First-principles data

Within r2SCANh, KCu2NbSe4 in Ama2 is found to have a volume of the conventional unit cell (32 atoms) of 840.3 Å³.
Within r2SCAN+D3(BJ), Ag2HgSnS2TeSe in P1 is found to have a unit cell volume of 215.4 Å³ and a number of formula units Z of 1.
NaAlTe2 in P-4m2 was studied in PBEsol+D3(BJ), where its unit-cell volume equals 129.2 Å³ and its number of atoms in the cell equals 4.
ScPd2Be2Al in Cmmm was studied in r2SCAN meta-GGA, where its volume of the unit cell (12 atoms) equals 171.0 Å³.
Within PET-OMAD-S (machine-learned potential), LiCoTe2 in R-3m is found to have a cell volume V (hexagonal axes) of 246.1 Å³ and a number of atoms in the cell of 12.
In3AlGaSb5 in Cm was studied in r2SCAN meta-GGA, where its cell volume V equals 652.8 Å³ and its number of formula units Z equals 2.
Within CHGNet 0.3.0 (machine-learned potential), CdZn3S2Te2 in P-4m2 (remark: doubtful: it relaxed to a cell whose proportions differ from the given one's by over 8%) is found to have a cell volume V (8 atoms) of 210.0 Å³ and a volume per atom of 26.25 Å³.
Ta2NbCN2 in P3m1 was studied in r2SCAN meta-GGA, where its volume of the unit cell equals 66.06 Å³, its number of atoms in the cell equals 6 and its volume per atom equals 11.01 Å³.
Within r2SCAN meta-GGA, Y2BiO2 in I4/mmm is found to have a conventional cell volume (Z = 2) of 201.9 Å³.
Y4Pt in I-42d was studied in r2SCAN meta-GGA, where its unit-cell volume equals 613.0 Å³, its number of formula units Z equals 4 and its volume per atom equals 30.65 Å³.
CsBi2CuS4 in C2/m was studied in r2SCAN+rVV10, where its unit-cell volume equals 421.9 Å³, its number of formula units Z equals 2 and its volume per atom equals 26.37 Å³.
Within SevenNet-0 (machine-learned potential), gold (Au) in I4/mmm is found to have a volume of the conventional unit cell (2 atoms) of 36.77 Å³.
Within DFT (PBEsol), In2PAs in P-4m2 is found to have a volume of the conventional unit cell of 106.5 Å³ and a number of atoms in the cell of 4.
silver metaphosphate (AgPO3) in R-3c was studied in DFT (PBEsol), where its unit cell volume (hexagonal axes, Z = 6) equals 273.8 Å³ and its volume per atom equals 9.128 Å³.
cubic perovskite KYbF3 in Pm-3m was studied in DFT (PBEsol), where its volume of the unit cell (5 atoms) equals 80.75 Å³.
Within r2SCAN meta-GGA, AgMoO2(AsO4) in P212121 is found to have a unit cell volume (Z = 4) of 492.8 Å³.
Within PET-OMat-S (machine-learned potential), Cd2SSe in I-42d is found to have a cell volume of 447.4 Å³ and a number of formula units Z of 4.
W3MoS5Se3 in P3m1 was studied in r2SCAN+D3(BJ), where its conventional cell volume equals 226.5 Å³ and its number of atoms in the cell equals 12.
LaCu3Ta2Tc2O12 in Pn-3 was studied in r2SCAN+U, where its unit-cell volume equals 451.2 Å³ and its number of formula units Z equals 2.
FeCo2Ni3 in P21/m was studied in r2SCAN meta-GGA, where its unit-cell volume equals 129.8 Å³ and its number of formula units Z equals 2.
Cu4GeSb3 in Pm-3m was studied in HSE06 hybrid DFT, where its unit cell volume equals 151.1 Å³ and its number of atoms in the cell equals 8.
Within TM, SrYNO in P4/mmm is found to have a cell volume V (4 atoms) of 63.42 Å³.
RbAgHgTe2 in I-4m2 was studied in mBEEF, where its unit cell volume (Z = 2) equals 332.5 Å³.
Within r2SCAN+D3(BJ), SiGeSb2Se6 in R3 is found to have a cell volume V (hexagonal axes) of 796.3 Å³ and a number of atoms in the cell of 30.